DFT results

When Al5Ru6W in Cmmm, #65 is calculated with DFT-r2SCAN, the electronic density of states at the Fermi level N(EF) is 0.52 per eV per atom.
When CrCuCs2Se4 in Fddd, #70 is calculated with r2SCAN+rVV10, the electronic density of states at the Fermi level N(EF) is 0.51 per eV per atom.
We ran DFT-r2SCAN on PtNiCo in P21/m, #11 and found that its electronic density of states at the Fermi level N(EF) is 0.95 per eV per atom.
We ran DFT-r2SCAN on Au4PdMn in C2/m, #12 and found that its electronic density of states at the Fermi level N(EF) is 0.32 per eV per atom.